Computed values

## Ba$_3$Sr$_3$TiO$_8$ in C2/m, #12
HSEsol results
calculated band gap: 3.7 eV

## C$_9$H$_7$NO$_4$ in P2$_1$, #4
HSE06 hybrid DFT results
calculated band gap: 3.3 eV

## In$_2$Ti$_2$O$_7$ in C2/m, #12, -1% isotropic strain within the (001) plane
B1WC results
calculated band gap: 4.7 eV

## ordered CuGeS$_{0.5}$Se$_{1.5}$ in Cmmm, #65
HSE03 results
calculated band gap: 0.0 eV